DFT results

| formula | symmetry | functional | result |
|---|---|---|---|
| BaSrAs6 | Cm | HSE06 + SOC | S (undoped, 300 K) 54 uV/K; S (undoped, 600 K) 11 uV/K; S (undoped, 900 K) -5 uV/K |
| La2AuAs2O | #12 | HSE06 + SOC | thermopower S at 300 K (undoped, direction of third-highest electrical conductivity) -231 uV/K; thermopower S at 600 K (undoped, direction of third-highest electrical conductivity) -229 uV/K; thermopower S at 900 K (undoped, direction of third-highest electrical conductivity) -235 uV/K |